melt-quenched amorphous Ge13Se87 (at.%) by r2SCAN+rVV10 (remark: a learned potential made the glass; its conductivities tend to be high) => Cahill-Pohl minimum thermal conductivity at 300 K 0.23 W/(m K), Cahill-Pohl minimum thermal conductivity at high temperature 0.23 W/(m K), longitudinal speed of sound 1.97 km/s, transverse speed of sound 1.05 km/s
Au2InNi, (100) film, thickness ≈ 8 Å, indexed as {110} in the underlying tetragonal cell, Al substituted for the outermost In by PBEsol => mean distance to the nearest neighbour 2.610 Å, height between the outermost atoms 5.975 Å, distance from a replaced site to the nearest atom of the rest of the film 2.601 Å
Cu4Ni2Sn3Sb3 in R32 by HISS => calculated band gap 0.0 eV
CuMgY in C2/m by r²SCAN => mean Bader charge (Y) 1.45 e, mean Bader charge (Cu) -2.27 e